Computed values

Within r2SCAN, a chemically disordered alloy of V1.25Fe3.75SiB2 (I4/mcm, #140) is found to have a ΔH_mix of 37.0 meV/atom, a regular solution parameter Ω of 0.316 eV per shared site, a spin magnetisation per atom of 1.07 μB/atom, a ρ of 6.57 g/cm3 and a relative volume deviation from Vegard's law of 0.3 %.
Cl on O's site in Y3ScO6 (Ia-3) (in the growth that favours it most) was studied in r2SCAN with HSE06 band edges, where its E_f(q = +1, EF = E_VBM) equals -2.67 eV and its E_f(q = -1, EF = E_VBM) equals 6.92 eV.
Within r2SCAN, Sr5H(PO4)3 apatite is found to have a heat of formation of -3.01 eV per atom.
Ba3Y2O6 (I4/mmm, #139) was studied in r2SCAN, where its calculated bandgap energy equals 3.00 eV.
Cu2MgSiTe3S (Cm, #8) was studied in r2SCAN+rVV10, where its net magnetic moment μ equals 0.00 μB/atom.
Within r2SCAN, ScCu2Zn10 (Fmmm, #69) is found to have an occupation n_3d per Sc atom of 2.3, an occupied Sc 3d band centre relative to EF of -1.53 eV, an occupation n_3d per Cu atom of 9.8, an occupied Cu 3d band centre relative to EF of -3.42 eV, an occupation n_3d per Zn atom of 10 and an occupied Zn 3d band centre relative to EF of -7.69 eV.
Within LC-ωPBE, FeSbO4 (C2, #5) is found to have a largest atomic spin magnetic moment of 4.161 Bohr magnetons.
Within r2SCAN, Er3Si3O10F (P21/c, #14) is found to have a me* at 14° from [101] of 0.47 m0, an effective mass of electrons along the crystallographic b axis of 0.48 m0 and a me* at 16° from [10−1] of 0.53 m0.